{"formula": "AuAt", "sg": "C2/m", "xc": "r2SCAN+rVV10", "Au–At nearest-neighbor distance [Å]": 2.72}
{"formula": "rubidium potassium telluride Rb5KTe3", "sg": "C2/c", "xc": "r2SCAN+rVV10", "K–Te nearest-neighbor distance [Å]": 3.59, "Rb–Te nearest-neighbor distance [Å]": 3.62}
{"formula": "V5Fe6Ga intermetallic", "sg": "Immm", "xc": "r2SCAN meta-GGA", "V–Fe nearest-neighbor distance [Å]": 2.50, "Fe–Ga nearest-neighbor distance [Å]": 2.59}
{"formula": "Mg2VPt9 intermetallic", "sg": "P4/mmm", "xc": "r2SCAN meta-GGA", "Pt–Pt nearest-neighbor distance [Å]": 2.72, "V–Pt nearest-neighbor distance [Å]": 2.72, "Mg–Pt nearest-neighbor distance [Å]": 2.75}
{"formula": "MgCu5 intermetallic", "sg": "R32", "xc": "r2SCAN meta-GGA", "Cu–Cu nearest-neighbor distance [Å]": 2.52, "Mg–Cu nearest-neighbor distance [Å]": 2.60}
{"formula": "rubidium potassium vanadium chloride Rb2KVCl6", "sg": "C2/m", "xc": "r2SCAN+U+rVV10", "V–Cl nearest-neighbor distance [Å]": 2.39, "K–Cl nearest-neighbor distance [Å]": 2.96, "Rb–Cl nearest-neighbor distance [Å]": 3.31}
{"formula": "strontium vanadium nitride Sr3VN3", "sg": "P6_3/m", "xc": "r2SCAN meta-GGA", "V–N nearest-neighbor distance [Å]": 1.80, "Sr–N nearest-neighbor distance [Å]": 2.60}
{"formula": "ordered V3In0.5Al0.5", "sg": "Pm-3", "xc": "r2SCAN meta-GGA", "V–V nearest-neighbor distance [Å]": 2.40, "V–Al nearest-neighbor distance [Å]": 2.75, "V–In nearest-neighbor distance [Å]": 2.78}
{"formula": "barium silver zinc nitride Ba2AgZnN", "sg": "P2_1/m", "xc": "r2SCAN+rVV10", "Zn–N nearest-neighbor distance [Å]": 1.93, "Ag–Zn nearest-neighbor distance [Å]": 2.58, "Ba–N nearest-neighbor distance [Å]": 2.63}
{"formula": "francium samarium zinc selenide FrSmZnSe3", "sg": "Cmcm", "xc": "r2SCAN+rVV10", "Zn–Se nearest-neighbor distance [Å]": 2.43, "Sm–Se nearest-neighbor distance [Å]": 2.90, "Fr–Se nearest-neighbor distance [Å]": 3.68}
{"formula": "Ce4Si3S12", "sg": "R3c", "xc": "r2SCAN meta-GGA", "Si–S nearest-neighbor distance [Å]": 2.11, "Ce–S nearest-neighbor distance [Å]": 2.87}
{"formula": "strontium plutonium germanide SrPuGe", "sg": "P4/nmm", "xc": "r2SCAN meta-GGA", "Pu–Ge nearest-neighbor distance [Å]": 3.07, "Sr–Ge nearest-neighbor distance [Å]": 3.29}